Simulation summary

At the r2SCAN level, Ni2InGa [No. 123] shows an energy above hull of 74 meV/atom, a cohesive energy of 3.88 eV/atom, a states at Fermi level of 0.42 per eV per atom, an unenhanced Sommerfeld coefficient of 4.00 mJ/(mol K²) and a density of 9.25 g/cm³. At the r²SCAN+rVV10 level, Sn2Ge4Te7 [No. 166] shows an energy above hull of 27 meV/atom, a cohesive energy of 3.24 eV/atom, a states at Fermi level of 0.40 per eV per atom, an unenhanced Sommerfeld coefficient of 12.2 mJ/(mol K²), a density of 6.31 g/cm³ and a formation energy with spin-orbit coupling of -0.106 eV/atom. According to PBEsol+DMFT, the (100) surface plane of NdNi2Sb2 [No. 129] (4.4 Å thin film) has an electronic heat capacity coefficient γ of 7.690 mJ/(mol K²). According to r2SCAN, LaAuSi [No. 119] has an energy above hull of 39 meV/atom, a cohesive energy of 4.91 eV/atom, a states at Fermi level of 0.55 per eV per atom, an unenhanced Sommerfeld coefficient of 3.87 mJ/(mol K²), a density of 8.59 g/cm³ and a formation energy with spin-orbit coupling of -0.929 eV/atom. At the r2SCAN level, SrCa2GaO [No. 123] shows an energy above hull of 61 meV/atom, a cohesive energy of 3.78 eV/atom, a states at Fermi level of 0.57 per eV per atom, an unenhanced Sommerfeld coefficient of 6.70 mJ/(mol K²) and a density of 3.59 g/cm³. At the r2SCAN level, 3R-AgNiO2 shows an energy above hull of 0.0 meV/atom, a cohesive energy of 4.11 eV/atom, a states at Fermi level of 0.41 per eV per atom, an unenhanced Sommerfeld coefficient of 3.84 mJ/(mol K²) and a density of 7.29 g/cm³. At the r2SCAN level, Mg4Pd2Sn3 [No. 12] shows an energy above hull of 81 meV/atom, a cohesive energy of 3.13 eV/atom, a states at Fermi level of 0.35 per eV per atom, an unenhanced Sommerfeld coefficient of 7.56 mJ/(mol K²), a density of 5.99 g/cm³ and a formation energy with spin-orbit coupling of -0.371 eV/atom. At the r2SCAN level, LaFeGa4 [No. 51] shows an energy above hull of 107 meV/atom, a cohesive energy of 3.71 eV/atom, a states at Fermi level of 0.39 per eV per atom, an unenhanced Sommerfeld coefficient of 5.46 mJ/(mol K²) and a density of 7.13 g/cm³. At the PET-OMAD-S (machine-learned potential) level, InGaPAs [No. 156] shows an entropy at 298.15 K of 133.96 J/(mol K). According to r2SCAN, Mg4Ag5 [No. 193] has an energy above hull of 60 meV/atom, a cohesive energy of 2.49 eV/atom, a states at Fermi level of 0.27 per eV per atom, an unenhanced Sommerfeld coefficient of 5.76 mJ/(mol K²) and a density of 6.47 g/cm³. According to r2SCAN, Mg5Pd [No. 189] has an energy above hull of 61 meV/atom, a cohesive energy of 2.34 eV/atom, a states at Fermi level of 0.36 per eV per atom, an unenhanced Sommerfeld coefficient of 5.10 mJ/(mol K²) and a density of 3.25 g/cm³. At the LDA level, zinc-blende CdTe [No. 216] shows a mean linear thermal expansion coefficient at 300 K of 4.392 10⁻⁶/K, a mean Grüneisen parameter at 300 K of 0.502, a heat capacity at constant pressure at 300 K of 48.68 J/(mol K) and an entropy at 298.15 K of 92.96 J/(mol K). In experiments on it, the linear thermal expansion coefficient is 4.9 10⁻⁶/K (300 K), the Grüneisen parameter is -0.85 (zincblende, low-temperature limit, from thermal expansion), the heat capacity is 49.2 J/(mol K) (cubic, 300 K) and the standard entropy is 100.4 J/(mol K) (298 K). According to r2SCAN, HfZrTa4 [No. 216] has an energy above hull of 108 meV/atom, a cohesive energy of 7.22 eV/atom, a states at Fermi level of 1.89 per eV per atom, an unenhanced Sommerfeld coefficient of 26.76 mJ/(mol K²), a density of 13.7 g/cm³ and a formation energy with spin-orbit coupling of 0.089 eV/atom. According to r2SCAN, CaHg2 [P6/mmm] has a specific heat at 300 K of 0.178 J/(g K) and an electrons part of heat capacity of 0.9 J/(mol K). At the r2SCAN level, Ag2Zn [No. 139] shows an energy above hull of 14 meV/atom, a cohesive energy of 2.43 eV/atom, a states at Fermi level of 0.25 per eV per atom, an unenhanced Sommerfeld coefficient of 1.80 mJ/(mol K²) and a density of 9.68 g/cm³. According to r2SCAN, AlTi3S6 [No. 15] has an energy above hull of 59 meV/atom, a cohesive energy of 5.02 eV/atom, a states at Fermi level of 0.06 per eV per atom, an unenhanced Sommerfeld coefficient of 1.4 mJ/(mol K²) and a density of 3.36 g/cm³. At the r2SCAN level, CuNi3Se8 [No. 12] shows an energy above hull of 38 meV/atom, a cohesive energy of 3.41 eV/atom, a states at Fermi level of 0.43 per eV per atom, an unenhanced Sommerfeld coefficient of 12.2 mJ/(mol K²) and a density of 6.44 g/cm³. According to r2SCAN, BaMgZn2 [No. 62] has an energy above hull of 31 meV/atom, a cohesive energy of 1.84 eV/atom, a states at Fermi level of 0.49 per eV per atom, an unenhanced Sommerfeld coefficient of 4.60 mJ/(mol K²) and a density of 4.51 g/cm³. According to r²SCAN+rVV10, Tl2PuTe3 [No. 12] has an energy above hull of 45 meV/atom, a cohesive energy of 3.40 eV/atom, a states at Fermi level of 0.61 per eV per atom, an unenhanced Sommerfeld coefficient of 8.64 mJ/(mol K²), a density of 8.15 g/cm³ and a formation energy with spin-orbit coupling of -0.716 eV/atom. At the r2SCAN level, La2Si3 [No. 2] shows an energy above hull of 58 meV/atom, a cohesive energy of 5.08 eV/atom, a states at Fermi level of 0.46 per eV per atom, an unenhanced Sommerfeld coefficient of 5.40 mJ/(mol K²) and a density of 4.98 g/cm³. According to PET-OMAD-S (machine-learned potential), Cu3NbSe2Te2 [No. 35] has a lowest optical phonon at the zone centre (negative if imaginary) of 63.06 cm⁻¹, a mean linear thermal expansion coefficient at 300 K of 10.44 10⁻⁶/K, a mean Grüneisen parameter at 300 K of 0.691, a heat capacity at constant pressure at 300 K of 190.96 J/(mol K) and an entropy at 298.15 K of 300.40 J/(mol K). At the r2SCAN level, LiUZrS4 [No. 74] shows an energy above hull of 39 meV/atom, a cohesive energy of 5.30 eV/atom, a states at Fermi level of 0.30 per eV per atom, an unenhanced Sommerfeld coefficient of 4.97 mJ/(mol K²), a density of 4.65 g/cm³ and a formation energy with spin-orbit coupling of -1.791 eV/atom. At the r2SCAN level, CaZn4Al2 [I4/mmm] shows an energy above hull of 113 meV/atom, a cohesive energy of 2.32 eV/atom, a states at Fermi level of 0.37 per eV per atom, an unenhanced Sommerfeld coefficient of 6.16 mJ/(mol K²) and a density of 4.95 g/cm³. At the r2SCAN level, Hf4PtAg [No. 123] shows an energy above hull of 30 meV/atom, a cohesive energy of 6.11 eV/atom, a states at Fermi level of 0.54 per eV per atom, an unenhanced Sommerfeld coefficient of 7.62 mJ/(mol K²), a density of 14.14 g/cm³ and a formation energy with spin-orbit coupling of -0.441 eV/atom. At the r²SCAN+rVV10 level, BaAl2Cl8 [No. 13] shows an isochoric heat capacity (50 K) of 106 J/(mol K), an isochoric heat capacity (100 K) of 170 J/(mol K), an isochoric heat capacity (200 K) of 224 J/(mol K), an isochoric heat capacity (298 K) of 246 J/(mol K), an isochoric heat capacity (600 K) of 266 J/(mol K) and an isochoric heat capacity (1000 K) of 272 J/(mol K). According to r²SCAN+rVV10, Ba7BiTe5 [No. 63] has an energy above hull of 40 meV/atom, a cohesive energy of 4.18 eV/atom, a states at Fermi level of 0.17 per eV per atom, an unenhanced Sommerfeld coefficient of 5.2 mJ/(mol K²), a density of 5.15 g/cm³ and a formation energy with spin-orbit coupling of -1.818 eV/atom. According to r2SCAN, MgPdTeO6 [No. 163] has an isochoric heat capacity (50 K) of 14.4 J/(mol K), an isochoric heat capacity (100 K) of 51.3 J/(mol K), an isochoric heat capacity (200 K) of 117.9 J/(mol K), an isochoric heat capacity (298 K) of 159.3 J/(mol K), an isochoric heat capacity (600 K) of 204.3 J/(mol K) and an isochoric heat capacity (1000 K) of 216.9 J/(mol K). At the r2SCAN level, La8Au2Ga [No. 12] shows an energy above hull of 23 meV/atom, a cohesive energy of 4.20 eV/atom, a states at Fermi level of 0.86 per eV per atom, an unenhanced Sommerfeld coefficient of 22.2 mJ/(mol K²), a density of 7.60 g/cm³ and a formation energy with spin-orbit coupling of -0.474 eV/atom. At the r2SCAN level, FeZrNiB glass (atomic ratio Fe:Zr:Ni:B = 69:13:11:7) (remark: a learned potential made the glass) shows a vibrational entropy at 300 K of 3.56 k_B per atom and a zero-point energy of 38.0 meV/atom. At the r2SCAN level, Sc4MgRuGa2 [No. 166] shows an energy above hull of 38 meV/atom, a cohesive energy of 4.26 eV/atom, a states at Fermi level of 0.45 per eV per atom, an unenhanced Sommerfeld coefficient of 8.56 mJ/(mol K²) and a density of 4.91 g/cm³. At the r2SCAN level, CsReF6 [No. 148] shows an isochoric heat capacity (50 K) of 71.2 J/(mol K), an isochoric heat capacity (100 K) of 110.4 J/(mol K), an isochoric heat capacity (200 K) of 148.0 J/(mol K), an isochoric heat capacity (298 K) of 168.0 J/(mol K), an isochoric heat capacity (600 K) of 189.6 J/(mol K) and an isochoric heat capacity (1000 K) of 196.0 J/(mol K). According to r2SCAN, Y6InP2Se3 [No. 12] has an energy above hull of 57 meV/atom, a cohesive energy of 5.21 eV/atom, a states at Fermi level of 0.30 per eV per atom, an unenhanced Sommerfeld coefficient of 8.4 mJ/(mol K²) and a density of 5.31 g/cm³.